Calculated properties

DFT (r2SCAN) run on MgVPt₂ (P4/mmm, No. 123) finished: ε″ (interband, 0.5 eV) = 78, ε″ (interband, 0.75 eV) = 65, ε″ (interband, 1 eV) = 61, ε″ (interband, 1.25 eV) = 39, ε″ (interband, 1.5 eV) = 35, ε″ (interband, 2 eV) = 24
r2SCAN+rVV10 with HSE06 band edges run on P42/nmc HfO2(100) on P42/n Ag4SiO4(111) finished: valence band step from Ag₄SiO₄ to HfO₂ = -1.86 eV, conduction band step from Ag₄SiO₄ to HfO₂ = 2.65 eV
r2SCAN+rVV10 run on MnScInTe₃ (Pnma, No. 62) finished: average QTAIM atomic volume of Mn = 15.1 Å3, average QTAIM atomic volume of Sc = 12.0 Å3, average QTAIM atomic volume of In = 29.2 Å3, average QTAIM atomic volume of Te = 41.2 Å3
DFT (r2SCAN) run on Sr₂CaZn (P4mm, No. 99) finished: Ca–Zn nearest-neighbor distance = 3.21 Å, Sr–Zn nearest-neighbor distance = 3.40 Å